DFT results

Formula & Space group & Functional & Result \\
\hline
Co3Hf2Ru & P6_3/mmc & DFT (r2SCAN) & sizes of spin moments (with spin-orbit coupling, Hf) 0.16 μB; sizes of spin moments (with spin-orbit coupling, Co) 1.46 μB \\
grandidierite (Al3BMgO9Si) & - & DFT (r2SCAN) & highest phonon frequency 1479 cm-1; highest longitudinal phonon frequency at gamma 1479 cm-1; mean phonon frequency 542 cm-1; Debye temperature of the mean phonon frequency 1040 K; widest phonon gap 250 cm-1; zero point energy 100.8 meV/atom \\